DFT results

compound, symmetry, system, functional, result
barium metasilicate, R3̄m, holes, r2SCAN+SOC, S at carrier concentration 1e+18 cm⁻³ and T = 300 K 584 μV K⁻¹; S at carrier concentration 1e+19 cm⁻³ and T = 300 K 387 μV K⁻¹; S at carrier concentration 1e+20 cm⁻³ and T = 300 K 199 μV K⁻¹; S at carrier concentration 1e+21 cm⁻³ and T = 300 K 65 μV K⁻¹
calcium magnesium pyrophosphate, P1̄, electron carriers, r2SCAN+SOC, S at carrier concentration 1e+18 cm⁻³ and T = 300 K -405 μV K⁻¹; S at carrier concentration 1e+19 cm⁻³ and T = 300 K -214 μV K⁻¹; S at carrier concentration 1e+20 cm⁻³ and T = 300 K -69 μV K⁻¹